Computed values

compound & symmetry & method & result \\
\hline
La2Mn2GaGe3 (lanthanum manganese gallium germanide) & No. 119 & DFT (r2SCAN) & crystallographic density Dx 6.66 g/cm^3; energy relative to competing phases 17 meV per atom; energy of cohesion 4.31 eV per atom; DOS at the Fermi level 0.30 per eV per atom \\
NaCl-type ThP & - & DFT-PBEsol & electron-phonon-coupling-weighted log-average phonon energy 16.1 meV; electron–phonon coupling constant times mean square phonon energy 147 meV² \\